{"formula": "SrYNi2Ge4", "sg": "No. 38", "xc": "r2SCAN", "principal EFG component Vzz at the Sr site [×10²¹ V/m²]": 2.45, "quadrupole asymmetry parameter for strontium": 0.66, "size of the Sr NMR quadrupolar coupling CQ [MHz]": 18.1, "highest Sr NQR frequency [MHz]": 2.91, "principal EFG component Vzz at the Y site [×10²¹ V/m²]": 2.33, "quadrupole asymmetry parameter for yttrium": 0.87}
{"formula": "Y3MoO6", "sg": "R-3", "xc": "r2SCAN+U", "principal EFG component Vzz at the Y site [×10²¹ V/m²]": -7.05, "quadrupole asymmetry parameter for yttrium": 0.47}
{"formula": "NbSnBi", "sg": "No. 70", "xc": "r2SCAN", "principal EFG component Vzz at the Bi site [×10²¹ V/m²]": -36.4, "quadrupole asymmetry parameter for bismuth": 0.37, "size of the Bi NMR quadrupolar coupling CQ [MHz]": 372, "highest Bi NQR frequency [MHz]": 61.2}
{"formula": "Y2NiCu", "sg": "No. 38", "xc": "r2SCAN", "principal EFG component Vzz at the Ni site [×10²¹ V/m²]": -3.51, "quadrupole asymmetry parameter for nickel": 0.11, "size of the Ni NMR quadrupolar coupling CQ [MHz]": 13.8, "highest Ni NQR frequency [MHz]": 6.89, "principal EFG component Vzz at the Cu site [×10²¹ V/m²]": -5.04, "quadrupole asymmetry parameter for copper": 0.34}
{"formula": "CaMg2Au4", "sg": "No. 71", "xc": "r2SCAN", "principal EFG component Vzz at the Ca site [×10²¹ V/m²]": -1.78, "quadrupole asymmetry parameter for calcium": 0.68, "size of the Ca NMR quadrupolar coupling CQ [MHz]": 1.76, "highest Ca NQR frequency [MHz]": 0.358, "principal EFG component Vzz at the Mg site [×10²¹ V/m²]": -0.28, "quadrupole asymmetry parameter for magnesium": 0.48}
{"formula": "C16H13Cl2P", "sg": "No. 2", "xc": "r2SCAN+rVV10", "principal EFG component Vzz at the P site [×10²¹ V/m²]": -18.3, "quadrupole asymmetry parameter for phosphorus": 0.29}
{"formula": "ferric iodate (Fe(IO3)3)", "sg": "No. 173", "xc": "r2SCAN", "principal EFG component Vzz at the Fe site [×10²¹ V/m²]": 0.44, "quadrupole asymmetry parameter for iron": 0.00, "principal EFG component Vzz at the I site [×10²¹ V/m²]": -55.0, "quadrupole asymmetry parameter for iodine": 0.23, "size of the I NMR quadrupolar coupling CQ [MHz]": 915, "highest I NQR frequency [MHz]": 272}
{"formula": "KCrP2S7", "sg": "No. 5", "xc": "r2SCAN", "principal EFG component Vzz at the K site [×10²¹ V/m²]": 1.33, "quadrupole asymmetry parameter for potassium": 0.62, "size of the K NMR quadrupolar coupling CQ [MHz]": 1.94, "highest K NQR frequency [MHz]": 1.03, "principal EFG component Vzz at the Cr site [×10²¹ V/m²]": -0.85, "quadrupole asymmetry parameter for chromium": 0.02}